DFT results

[r2SCAN+U] rubidium lanthanum plutonium oxide Rb3La2PuO6 (C2/m): energy above the hull (EAH) = 0.0 meV per atom, mass density = 6.25 g cm⁻³
[r2SCAN+U] magnesium molybdenum oxide Mg4Mo2O9 (C2/c): EFG V_zz (Mo) = 10.4 ×10²¹ V/m², molybdenum electric field gradient (EFG) asymmetry parameter = 0.31, magnitude of C_Q(Mo) = 5.55 MHz, highest NQR transition frequency for Mo = 1.63 MHz
[r2SCAN+rVV10] CaGa2Bi2 (R-3m): reflectance at 450 nm = 49 %, reflectance at 550 nm = 50 %, reflectance at 633 nm = 47 %, reflectance at 650 nm = 46 %
[r2SCAN+U] iron gold oxide FeAu3O6 (C2/m), calculated at 300 K: a-axis lattice thermal conductivity of a single 100 nm grain = 9.9 W/m-K, b-axis lattice thermal conductivity of a single 100 nm grain = 12 W/m-K, phonon thermal conductivity in the c direction inside one 100 nm grain = 8.6 W/m-K
[r2SCAN] Nb5Mo4Cu (P4/mmm): Nb 4d projected DOS at the Fermi level (states/eV per Nb atom) = 0.67, Mo 4d projected DOS at the Fermi level (states/eV per Mo atom) = 0.65, Cu 3d projected DOS at the Fermi level (states/eV per Cu atom) = 0.29
[LDA] O8RuTaTiV (Imm2): magnetic moment = 0.0 μB per atom
[r2SCAN] Mg2Pt9In (P4/mmm): Im ε_inter at ħω = 0.5 eV = 60, Im ε_inter at ħω = 0.75 eV = 35, Im ε_inter at ħω = 1 eV = 32, Im ε_inter at ħω = 1.25 eV = 36, Im ε_inter at ħω = 1.5 eV = 30, Im ε_inter at ħω = 2 eV = 33
[r2SCAN] Tm2CuB4O10 (P21/c), at 300 K: 50% thermal conductivity accumulation frequency = 65 cm^-1, 90% thermal conductivity accumulation frequency = 298 cm^-1
[a thermal average over PBEsol's bands (fitted to HSE06's, with spin-orbit coupling)] BaLi2Se4Si (I-42m), carriers: holes: conductivity effective mass of holes from the HSE06 band structure = 0.767 m_0
[r2SCAN] intermetallic V4W2Al3 (P-1): total DOS at the Fermi energy calculated with SOC = 0.54 per eV per atom, atomisation energy per atom including spin-orbit effects = 5.10 eV per atom
[HSE06] zirconium indium carbide Zr2In2C (R-3m) (remark: doubtful: it includes the strain energy of another functional's geometry): E_f = -0.7 eV per atom
[HSE06] lithium iridium oxide Li3IrO4 (C2/m): max. abs. magnetic moment per Ir atom (within atomic spheres) = 0.84 μB, max. abs. magnetic moment per O atom (within atomic spheres) = 0.28 μB